Crystal & Space group & Case & Theory & Remark & Result \\
\hline
AlCaSiN3 & P21 & - & DFT (r2SCAN) & signs depend on the cell's orientation & ions' part of the Pockels coefficient (r22) 0.45 pm/V; ions' part of the Pockels coefficient (r12) 0.63 pm/V; ions' part of the Pockels coefficient (r61) 0.50 pm/V; ions' part of the Pockels coefficient (r52) 0.05 pm/V; ions' part of the Pockels coefficient (r41) 0.05 pm/V; ions' part of the Pockels coefficient (r43) 0.10 pm/V \\
Ni2WTiSi4 & P2/m & - & mBEEF & doubtful: it includes the strain energy of another functional's geometry & energy of formation -0.3 eV per atom \\
Mn5Dy12C15 & P-62m & - & DFT (r2SCAN) & - & states at the Fermi level 0.32 per eV per atom \\
NiBiF5 & C2/c & - & r2SCAN+U & - & mean electron mass 3.00 electron masses \\
SnInPd4Mn2(0001) & R-3m & - & DFT (r2SCAN) & - & surface energy 1.3 J/m² \\
Tl5Po2Cl & I4/mcm & - & r2SCAN+rVV10 & - & mean Bader charge (Tl) 0.39 e; mean Bader charge (Po) -0.60 e; mean Bader charge (Cl) -0.75 e \\
GeSiON2 & P21 & - & DFT (r2SCAN) & signs depend on the cell's orientation & piezoelectric stress coefficient (e14) 0.05 C/m²; piezoelectric stress coefficient (e16) -0.19 C/m²; piezoelectric stress coefficient (e21) -0.16 C/m²; piezoelectric stress coefficient (e22) 0.34 C/m²; piezoelectric stress coefficient (e23) -0.02 C/m²; piezoelectric stress coefficient (e25) 0.07 C/m² \\
ordered InI0.25Cl0.75 & Cmmm & - & r2SCAN+rVV10 & - & electron mass (along a) 0.26 m_e; electron mass (along b) 0.36 m_e; electron mass (along c) 0.40 m_e \\
WTiCa2O6 & P21/c & - & r2SCAN+U & - & bulk modulus 187 GPa \\
(C6H16O2N4)F2 & P21/c & gap: G0W0 & the Bethe-Salpeter equation (on r2SCAN's bands, from G0W0's gap) & - & calculated photon energy of the first bright exciton (counted from G0W0's gap) 5.82 eV \\
Ce3Sn & Pm-3m & - & DFT (r2SCAN) & - & electrons per atom (filled shells, Sn 5p) 2.8; band centre from the Fermi level (filled shells, Sn 5p) -2.00 eV \\
AlB4N5 & I-4m2 & - & MVS & - & hole mass (harmonic mean over directions) 0.937 m_e \\
Fe3KF9 & Amm2 & - & hybrid DFT (HSE06) & - & calculated least direct gap 1.17 eV \\
MoLa2SiO8 & P21/c & T = 600 K & DFT (r2SCAN) & - & frequency below which heat is carried (50%) 55 cm-1; frequency below which heat is carried (90%) 366 cm-1 \\
AuAgBa2Sb2 & Pc & +1% uniaxial strain parallel to [100] & DFT (PBEsol) & without LO-TO splitting & top optical phonon 166 cm⁻¹ \\
In3Ni12Fe & P4/mmm & - & DFT (r2SCAN) & - & mean Bader charge (Fe) 0.52 e; mean Bader charge (Ni) -0.18 e; mean Bader charge (In) 0.54 e \\
GaRbCl4 & Pnma & electrons as charge carriers & r2SCAN+SOC & - & highest power factor over relaxation time (300 K) 4.1 ×10¹⁰ W/(m K² s); highest power factor over relaxation time (600 K) 12 ×10¹⁰ W/(m K² s); highest power factor over relaxation time (900 K) 20 ×10¹⁰ W/(m K² s) \\
Pb4CdSe5 & R-3m & - & PET-OMAD-S (machine-learned potential) & - & lowest optical phonon at the zone centre (negative if imaginary) 32.32 cm⁻¹; mean lattice thermal conductivity at 300 K 1.005 W/(m K); lattice thermal conductivity across the c axis at 300 K 0.963 W/(m K); lattice thermal conductivity along the c axis at 300 K 1.088 W/(m K); mean lattice thermal conductivity at 300 K with a single isotope of each element 1.006 W/(m K) \\
Zn2AuCa & R3m & - & hybrid DFT (HSE06) & - & lowest optical phonon at the zone centre (negative if imaginary) 49.44 cm⁻¹ \\
ordered Mg0.8Zn0.2Se & R3m & under uniaxial strain of +3% in the [1-100] direction, other dimensions fixed & hybrid DFT (HSE06) & - & calculated smallest direct gap 2.794 eV; energy relative to the unstrained cell 5.741 meV/atom; uniaxial stress, positive in tension 2.349 GPa \\
AsBr5Cl6 & P-1 & - & hybrid DFT (HSE06) & - & calculated band gap 2.0 eV \\
C12H15ClN2O2S & P-1 & - & r2SCAN+rVV10 & - & mean Bader charge (C) 0.29 e; mean Bader charge (H) 0.13 e; mean Bader charge (O) -1.28 e; mean Bader charge (N) -1.33 e; mean Bader charge (S) 0.17 e; mean Bader charge (Cl) -0.27 e \\
Ti7VN8 & Fm-3m & at 300 K & DFT (r2SCAN) & - & median free path (heat carriers) 300 nm; median speed (heat carriers) 5.2 km/s; median lifetime (heat carriers) 44 ps \\
Y2NiPt4Si3 & P-4m2 & - & DFT (r2SCAN) & - & permittivity at 633 nm (ε1) -2.3; permittivity at 633 nm (ε2) 15 \\
SnSr3Br8 & C222 & - & r2SCAN+rVV10 & - & energy above hull 80 meV/atom; cohesive energy 3.71 eV/atom; density 3.61 g/cm³; formation energy with spin-orbit coupling -1.940 eV/atom \\
AlCo3Sc2 & P63/mmc & - & DFT (r2SCAN) & - & magnetisation 0.49 T; spin polarisation at Fermi level -49 % \\
CaGeBr & R-3m & - & r2SCAN+rVV10 & - & mean electron mass 0.28 electron masses \\
SnCuLaSe2S & Cmcm & - & DFT (r2SCAN) & - & nearest neighbours (Cu–S) 2.41 Å; nearest neighbours (Cu–Se) 2.47 Å; nearest neighbours (La–S) 2.89 Å; nearest neighbours (Sn–Se) 3.03 Å \\
Co2MnW & Cmcm & - & DFT (r2SCAN) & - & energy of formation 0.0 eV per atom \\
TaIrCuO6 & P42nm & - & DFT (r2SCAN) & - & net moment 0.0 μB per atom \\
amorphous O60Sc40 & - & Sc-site Hf (Hf_Sc), averaged over sites, EF = E_VBM, μ_Hf and μ_Sc from the hcp metals & DFT (r2SCAN) & the same calculation in HSE06 failed its lab check; a learned potential made the glass & formation energy (charge +1) -2.57 eV; formation energy (charge 0) 1.41 eV; formation energy (charge -1) 5.44 eV \\
MoNb2TaP4 & P3m1 & - & hybrid DFT (HSE06) & - & calculated band gap 0.0 eV \\